## SrBi2Te4 in R-3m
strained cells' stresses (r2SCAN) results
longitudinal modulus, as AMSET was given it: 41 GPa

## ZrNF in P21/c, temperature: 600, carriers: holes, doping: 19
r2SCAN results
longitudinal modulus, as AMSET was given it: 249 GPa

## Cu2ZnSiTe2Se2 in Fmm2
strained cells' stresses (r2SCAN+rVV10) results
longitudinal modulus, as AMSET was given it: 107 GPa

## GaAlTe2 in R3m, temperature: 600, bands: hse06, carriers: holes, doping: 19
strained cells' stresses (r2SCAN+rVV10) results
longitudinal modulus, as AMSET was given it: 48 GPa